According to DD-RSH-CAM, a Si substitutional on P (SiP) in CoSb2-type RhP2 (site 4e at 0.17 0.12 0.81) has a (0/-) thermodynamic transition level above the valence band edge of 0.00 eV and a (0/-) thermodynamic transition level below the conduction band edge of 0.56 eV.
At the r2SCAN+rVV10 with HSE06 band edges level, a missing Sb atom (VSb) in kermesite (Sb2OS2) (site 2i at 0.33 0.85 0.59) (remark: further charges may be stable) shows a (+/3-) thermodynamic transition level above the valence band edge of 1.07 eV and a (+/3-) thermodynamic transition level below the conduction band edge of 0.88 eV.
At the r2SCAN+rVV10 with HSE06 band edges level, a N substitutional on Te (NTe) in tetragonal ordered Mg0.4Cd0.2Zn0.4Te (I-4m2) (site 2c at 0 0.5 0.25) shows a (0/-) thermodynamic transition level above the valence band edge of 0.12 eV and a (0/-) thermodynamic transition level below the conduction band edge of 2.21 eV.
According to HSE06, a Se substitutional on Br (SeBr) in trigonal Pb2(BO3)Br (P321) (remark: further charges may be stable) has a (3+/+) thermodynamic transition level above the valence band edge of 0.43 eV, a (3+/+) thermodynamic transition level below the conduction band edge of 3.85 eV, a (+/0) thermodynamic transition level above the valence band edge of 0.94 eV, a (+/0) thermodynamic transition level below the conduction band edge of 3.35 eV, a (0/-) thermodynamic transition level above the valence band edge of 1.39 eV and a (0/-) thermodynamic transition level below the conduction band edge of 2.89 eV.
According to r2SCAN+rVV10 with HSE06 band edges, H at an interstitial site (H_i) in defect chalcopyrite CdAl2Te4 (I-4) has a (+/-) thermodynamic transition level above the valence band edge of 1.20 eV and a (+/-) thermodynamic transition level below the conduction band edge of 1.37 eV.
According to HSE06, Eu on Sr's site in BaSrMgSi2O7 (P21) has a (+/0) thermodynamic transition level above the valence band edge of 3.20 eV and a (+/0) thermodynamic transition level below the conduction band edge of 3.10 eV.
At the HSE06 level, a Sn substitutional on Bi (SnBi) in orthorhombic Ca2BiO2(AsO4) (Cmc21) shows a (+/0) thermodynamic transition level above the valence band edge of 2.13 eV, a (+/0) thermodynamic transition level below the conduction band edge of 2.40 eV, a (0/-) thermodynamic transition level above the valence band edge of 2.41 eV and a (0/-) thermodynamic transition level below the conduction band edge of 2.12 eV.
According to HSE06, a Li substitutional on Mg (LiMg) in rhombohedral Mg3TeO6 (R3) (site 3a at 0 0 0.49) (remark: further charges may be stable) has a (0/-) thermodynamic transition level above the valence band edge of 1.12 eV and a (0/-) thermodynamic transition level below the conduction band edge of 3.91 eV.
According to HSE06, a vanadium substitutional on Ta in wolframite-type GaTaO4 (remark: further charges may be stable) has a (-/2-) thermodynamic transition level above the valence band edge of 3.51 eV, a (-/2-) thermodynamic transition level below the conduction band edge of 1.68 eV, a (2-/3-) thermodynamic transition level above the valence band edge of 5.13 eV and a (2-/3-) thermodynamic transition level below the conduction band edge of 0.05 eV.
At the HSE06 level, a Cd substitutional on Ag (CdAg) in monoclinic Ag2SO3 (P21/c) (site 4e at 0.37 0.11 0.56) shows a (+/0) thermodynamic transition level above the valence band edge of 2.37 eV, a (+/0) thermodynamic transition level below the conduction band edge of 1.14 eV, a (0/-) thermodynamic transition level above the valence band edge of 2.40 eV and a (0/-) thermodynamic transition level below the conduction band edge of 1.11 eV.
At the r2SCAN+rVV10 with HSE06 band edges level, Ba vacancy in BaTe (P63/mmc) shows a (+/0) thermodynamic transition level above the valence band edge of 0.12 eV, a (+/0) thermodynamic transition level below the conduction band edge of 1.89 eV, a (-/2-) thermodynamic transition level above the valence band edge of 0.58 eV and a (-/2-) thermodynamic transition level below the conduction band edge of 1.43 eV.
At the r2SCAN with HSE06 band edges level, a missing Pd atom (VPd) in monoclinic PdP2 (C2/c) (remark: further charges may be stable) shows a (0/-) thermodynamic transition level above the valence band edge of 0.15 eV, a (0/-) thermodynamic transition level below the conduction band edge of 0.85 eV, a (-/2-) thermodynamic transition level above the valence band edge of 0.47 eV and a (-/2-) thermodynamic transition level below the conduction band edge of 0.53 eV.
According to r2SCAN+rVV10 with HSE06 band edges, Ga vacancy in AgMg2GaTe4 (I-42m) has a (0/-) thermodynamic transition level above the valence band edge of 0.93 eV, a (0/-) thermodynamic transition level below the conduction band edge of 1.25 eV, a (2-/3-) thermodynamic transition level above the valence band edge of 1.74 eV and a (2-/3-) thermodynamic transition level below the conduction band edge of 0.44 eV.
According to HSE06, a P substitutional on Si (PSi) in hexagonal SrHfSi3O9 (P-6c2) has a (+/-) thermodynamic transition level above the valence band edge of 5.13 eV and a (+/-) thermodynamic transition level below the conduction band edge of 1.42 eV.
At the DD-RSH-CAM level, a missing Te atom (VTe) in tetragonal MgInAlTe4 (I-4) shows a (2+/0) thermodynamic transition level above the valence band edge of 0.84 eV and a (2+/0) thermodynamic transition level below the conduction band edge of 1.68 eV.
According to HSE06, an Al substitutional on Zn (AlZn) in monoclinic ordered Mg0.8Zn0.2O (C2/m) has a (+/0) thermodynamic transition level above the valence band edge of 5.36 eV and a (+/0) thermodynamic transition level below the conduction band edge of 0.04 eV.